r²SCAN gives Zn4AuNb in No. 191 a Fermi-level DOS including spin-orbit effects of 0.36 per eV per atom. r2SCAN+rVV10 predicts that the 121Sb Mössbauer effect in SnSb4Se7 in No. 11 has a ⟨δ⟩ relative to InSb of -5.74 mm/s.